First-principles data

We ran r2SCAN meta-GGA on intermetallic Ba3Zn2Ga2 (C2/m) and found that its worst-axis ρ_0λ is 41.1 ×10⁻¹⁶ Ω m².

We ran r2SCAN+U on monoclinic LiV2(PO4)3 and found that its effective DOS N_v (T = 300 K) is 9.7e+20 cm^-3, its splitting between the top valence band and the next same-spin band is 0.00 eV and its magnitude of the VBM offset between spin channels is 0.96 eV.